Computed values

monoclinic C4H2N2NiO5S in P21
functional: r2SCAN+rVV10
effective hole mass parallel to b: 24 m_e
effective mass of holes in the a direction: 32 m_e

cubic BaSr2O in Fd-3m
functional: r2SCAN+rVV10
formation energy from the elements: -1.37 eV atom⁻¹

K2Ga3 in I4/mmm
functional: r2SCAN meta-GGA
electronic dielectric constant: 15.0
ε_ion: 3.84
optical index n: 3.87
optical anisotropy Δn: 0.685
reflectance R (hν < Eg): 0.348
electronic polarisability: 26.8 Å³ per formula unit

trigonal NiPdPuO6 in P-31c
functional: r2SCAN+U
on-site magnetic moment m_Ni: 1.68 μ_B
on-site magnetic moment m_Pd: 0.03 μ_B
on-site magnetic moment m_Pu: 2.26 μ_B
on-site magnetic moment m_O: -0.07 μ_B

hexagonal WMoTe2S2 in P-6m2
functional: r2SCAN+rVV10
W 5d electron count per atom (filled states): 4.8
tungsten 5d band centre (filled states only, Fermi level at zero): -4.32 eV
Mo 4d electron count per atom (filled states): 5.5
molybdenum 4d band centre (filled states only, Fermi level at zero): -2.45 eV
Te 5s electron count per atom (filled states): 1.8
tellurium 5s band centre (filled states only, Fermi level at zero): -11.49 eV

tetragonal Zr4MnCu3 in P4/mmm
functional: r2SCAN meta-GGA
magnetization: 0.035 T
spin polarisation P(EF): -6 %

Ti3Pd2Al2 in R-3m
functional: r2SCAN meta-GGA
NN Pd–Al separation: 2.64 Å
NN Ti–Pd separation: 2.64 Å

yellow-phase cesium tin iodide, at the r2SCAN+rVV10 geometry
functional: TASK
calculated bandgap: 3.06 eV

monoclinic Y2Br5 in P21/m
functional: r2SCAN+rVV10
E above hull: 0.0 meV per atom
cohesive energy (E_coh): 4.35 eV atom⁻¹
ρ: 4.70 g/cm³

Ia-3d Y3Al5O12(110) on top of F-43m GaSb(110)
functional: r2SCAN+rVV10
minimum interfacial distance: 1.81 Å

rhombohedral La8As3Te4Se in R-3m
functional: r2SCAN+rVV10
lightness in the CIE L*a*b* color space: 55
a* value: -7
CIELAB b*: -6
colour coordinate C* (CIELAB): 9

orthorhombic Ba2Ag3Zn in Fmmm
functional: r2SCAN meta-GGA
reflectivity at 450 nm: 61 %
reflectivity at 550 nm: 62 %
reflectivity at 633 nm: 64 %
reflectivity at 650 nm: 64 %

K3Na2AuP2 in P63/mmc
functional: r2SCAN with spin–orbit coupling
VB spin splitting: 0.00 meV
linear-in-k valence-band spin-splitting parameter: 0.00 eV Å
SOC-induced conduction-band spin splitting: 0.00 meV
spin-splitting parameter α of the conduction band: 0.00 eV Å

Ba4AsSe2 in Cmcm
functional: r2SCAN+rVV10
E above hull: 70 meV per atom
cohesive energy (E_coh): 4.27 eV atom⁻¹
ρ: 4.78 g/cm³

cubic TeO2 (tellurium dioxide) in Fm-3m
functional: HSE06 hybrid DFT
calculated bandgap: 1.61 eV
lab value: TeO2 (α, P41212): optical gap 3.75 eV

triclinic Li2BiS3 in P-1
functional: r2SCAN meta-GGA
principal component of the electric field gradient at the bismuth site: -33.4 ×10²¹ V/m²
asymmetry parameter of the electric field gradient at Bi: 0.46
magnitude of e²qQ/h at the Bi site: 341 MHz
max. NQR freq. (Bi): 55.8 MHz